Calculated properties

Compound & Space group & System & Method & Remark & Result \\
\hline
orthorhombic Sr2ScAlS5 & Cmc21, #36 & n-type conduction & r2SCAN with spin–orbit coupling & - & maximum PF/τ at 300 K 5.0 ×10¹⁰ W/(m K² s); maximum PF/τ at 600 K 12 ×10¹⁰ W/(m K² s); maximum PF/τ at 900 K 17 ×10¹⁰ W/(m K² s) \\
monoclinic BiRuSe & P21/c, #14 & n-type conduction & r2SCAN with spin–orbit coupling & The undoped crystal's own electrons and holes change the coefficient by 10 μV/K or more up to 10¹⁹ per cm³ at 600 K and up to 10²⁰ at 900 K, and the second set's often at heavier doping and lower temperature too. Those values hang on the gap, and on giving electrons and holes the same relaxation time. r2SCAN usually makes a gap too narrow. HSE06 gives these bands a gap of 0.80 eV & peak thermoelectric power factor per relaxation time at 300 K for a thermopower magnitude of 100 μV/K or more 11 ×10¹⁰ W/(m K² s) \\
Rh3InSnSe2 & R-3m & electrons & r2SCAN with spin–orbit coupling & The undoped crystal's own electrons and holes change the coefficient by 10 μV/K or more up to 10²¹ per cm³ at 300 K, up to 10²¹ at 600 K and up to 10²¹ at 900 K, and the second set's often at heavier doping and lower temperature too. Those values hang on the overlap, and on giving electrons and holes the same relaxation time. r2SCAN can close a real gap. HSE06 gives these bands no gap & maximum PF/τ at 300 K 4.7 ×10¹⁰ W/(m K² s); maximum PF/τ at 600 K 12 ×10¹⁰ W/(m K² s); maximum PF/τ at 900 K 11 ×10¹⁰ W/(m K² s) \\
La2Si4CN6 & Pnma & holes & HSE06 with spin–orbit coupling & - & maximum PF/τ at 300 K 4.5 ×10¹⁰ W/(m K² s); maximum PF/τ at 600 K 8.5 ×10¹⁰ W/(m K² s); maximum PF/τ at 900 K 11 ×10¹⁰ W/(m K² s) \\
NH4AsO2 & P21/c & holes & r2SCAN with spin–orbit coupling & - & maximum PF/τ at 300 K 13 ×10¹⁰ W/(m K² s); maximum PF/τ at 600 K 22 ×10¹⁰ W/(m K² s); maximum PF/τ at 900 K 27 ×10¹⁰ W/(m K² s) \\
monoclinic CaTe2F10 & C2/c, #15 & holes in the valence band & HSE06 with spin–orbit coupling & - & maximum PF/τ at 300 K 7.8 ×10¹⁰ W/(m K² s); maximum PF/τ at 600 K 16 ×10¹⁰ W/(m K² s); maximum PF/τ at 900 K 20 ×10¹⁰ W/(m K² s) \\
stannite copper zinc silicon selenide & - & n-type conduction & HSE06 with spin–orbit coupling & - & peak thermoelectric power factor per relaxation time at 300 K for a thermopower magnitude of 100 μV/K or more 1.5 ×10¹⁰ W/(m K² s); peak thermoelectric power factor per relaxation time at 600 K for a thermopower magnitude of 100 μV/K or more 4.9 ×10¹⁰ W/(m K² s); peak thermoelectric power factor per relaxation time at 900 K for a thermopower magnitude of 100 μV/K or more 26 ×10¹⁰ W/(m K² s) \\
triclinic Ba(PF6)F & P-1, #2 & n-type conduction & HSE06 with spin–orbit coupling & - & maximum PF/τ at 300 K 3.2 ×10¹⁰ W/(m K² s); maximum PF/τ at 600 K 8.9 ×10¹⁰ W/(m K² s); maximum PF/τ at 900 K 16 ×10¹⁰ W/(m K² s) \\
rhombohedral MgSnTe2 & R-3m, #166 & holes in the valence band & HSE06 with spin–orbit coupling & - & maximum PF/τ at 300 K 1.7 ×10¹⁰ W/(m K² s); maximum PF/τ at 600 K 5.4 ×10¹⁰ W/(m K² s); maximum PF/τ at 900 K 16 ×10¹⁰ W/(m K² s) \\
triclinic MgMoO4·H2O & P-1, #2 & holes in the valence band & HSE06 with spin–orbit coupling & The holes are so heavy that they may hop rather than move in bands, which the calculation assumes & maximum PF/τ at 300 K 9.6 ×10¹⁰ W/(m K² s); maximum PF/τ at 600 K 11 ×10¹⁰ W/(m K² s); maximum PF/τ at 900 K 11 ×10¹⁰ W/(m K² s) \\
orthorhombic calcium hafnate & Pnma, #62 & n-type conduction & HSE06 with spin–orbit coupling & - & peak thermoelectric power factor per relaxation time at 300 K for a thermopower magnitude of 100 μV/K or more 6.1 ×10¹⁰ W/(m K² s) \\
Ba2SeS & R-3m & holes & HSE06 with spin–orbit coupling & - & peak thermoelectric power factor per relaxation time at 300 K for a thermopower magnitude of 100 μV/K or more 15 ×10¹⁰ W/(m K² s) \\
monoclinic AgHgVO4 & C2, #5 & n-type conduction & HSE06 with spin–orbit coupling & - & maximum PF/τ at 300 K 4.9 ×10¹⁰ W/(m K² s); maximum PF/τ at 600 K 13 ×10¹⁰ W/(m K² s); maximum PF/τ at 900 K 18 ×10¹⁰ W/(m K² s) \\
β-PtO2 & Pnnm & electrons & HSE06 with spin–orbit coupling & - & maximum PF/τ at 300 K 42 ×10¹⁰ W/(m K² s); maximum PF/τ at 600 K 88 ×10¹⁰ W/(m K² s); maximum PF/τ at 900 K 120 ×10¹⁰ W/(m K² s) \\
Cs5Nb2S4Cl9 & Immm & holes & r2SCAN with spin–orbit coupling & - & maximum PF/τ at 300 K 8.1 ×10¹⁰ W/(m K² s); maximum PF/τ at 600 K 9.7 ×10¹⁰ W/(m K² s); maximum PF/τ at 900 K 9.5 ×10¹⁰ W/(m K² s) \\
LiSO3F & C2/m & holes & r2SCAN with spin–orbit coupling & The holes are so heavy that they may hop rather than move in bands, which the calculation assumes & maximum PF/τ at 300 K 5.1 ×10¹⁰ W/(m K² s); maximum PF/τ at 600 K 5.4 ×10¹⁰ W/(m K² s); maximum PF/τ at 900 K 4.6 ×10¹⁰ W/(m K² s) \\
tetragonal ordered MgTe0.25Se0.5S0.25 & P-4m2, #115 & n-type conduction & r2SCAN with spin–orbit coupling & - & maximum PF/τ at 600 K 11 ×10¹⁰ W/(m K² s); maximum PF/τ at 900 K 23 ×10¹⁰ W/(m K² s) \\
trigonal LaRhTeO6 & P-31c, #163 & holes in the valence band & HSE06 with spin–orbit coupling & The holes are so heavy that they may hop rather than move in bands, which the calculation assumes & maximum PF/τ at 300 K 11 ×10¹⁰ W/(m K² s); maximum PF/τ at 600 K 12 ×10¹⁰ W/(m K² s); maximum PF/τ at 900 K 13 ×10¹⁰ W/(m K² s) \\
monoclinic Li2Ti3O7 (lithium trititanate) & P21/m, #11 & holes in the valence band & r2SCAN with spin–orbit coupling & The holes are so heavy that they may hop rather than move in bands, which the calculation assumes & maximum PF/τ at 300 K 11 ×10¹⁰ W/(m K² s); maximum PF/τ at 600 K 12 ×10¹⁰ W/(m K² s); maximum PF/τ at 900 K 13 ×10¹⁰ W/(m K² s) \\
chalcopyrite magnesium silicon arsenide & - & n-type conduction & HSE06 with spin–orbit coupling & - & maximum PF/τ at 300 K 6.5 ×10¹⁰ W/(m K² s); maximum PF/τ at 600 K 23 ×10¹⁰ W/(m K² s); maximum PF/τ at 900 K 51 ×10¹⁰ W/(m K² s) \\
hexagonal CaIn2P2 & P63/mmc, #194 & n-type conduction & r2SCAN with spin–orbit coupling & The undoped crystal's own electrons and holes change the coefficient by 10 μV/K or more up to 10¹⁸ per cm³ at 900 K, and the second set's often at heavier doping and lower temperature too. Those values hang on the gap, and on giving electrons and holes the same relaxation time. r2SCAN usually makes a gap too narrow & peak thermoelectric power factor per relaxation time at 300 K for a thermopower magnitude of 100 μV/K or more 6.4 ×10¹⁰ W/(m K² s); peak thermoelectric power factor per relaxation time at 600 K for a thermopower magnitude of 100 μV/K or more 49 ×10¹⁰ W/(m K² s) \\
Zn4P6N12Se & I-43m & electrons & HSE06 with spin–orbit coupling & - & peak thermoelectric power factor per relaxation time at 300 K for a thermopower magnitude of 100 μV/K or more 3.9 ×10¹⁰ W/(m K² s); peak thermoelectric power factor per relaxation time at 600 K for a thermopower magnitude of 100 μV/K or more 20 ×10¹⁰ W/(m K² s) \\
CuScSeS & C2/m & holes & r2SCAN with spin–orbit coupling & The undoped crystal's own electrons and holes change the coefficient by 10 μV/K or more up to 10¹⁸ per cm³ at 900 K, and the second set's often at heavier doping and lower temperature too. Those values hang on the gap, and on giving electrons and holes the same relaxation time. r2SCAN usually makes a gap too narrow. HSE06 gives these bands a gap of 1.63 eV & peak thermoelectric power factor per relaxation time at 300 K for a thermopower magnitude of 100 μV/K or more 3.4 ×10¹⁰ W/(m K² s) \\
rhombohedral ordered MgTe0.75Se0.25 & R3m, #160 & n-type conduction & HSE06 with spin–orbit coupling & - & maximum PF/τ at 300 K 1.9 ×10¹⁰ W/(m K² s); maximum PF/τ at 600 K 5.0 ×10¹⁰ W/(m K² s); maximum PF/τ at 900 K 11 ×10¹⁰ W/(m K² s) \\